At the DFT (r2SCAN) level, L12 ScGa3 (Pm-3m) shows a plasma frequency of 7.16 eV, a rms Fermi velocity of 8.78 ×10⁵ m/s and a resistivity times mean free path of 9.30 ×10⁻¹⁶ Ω m².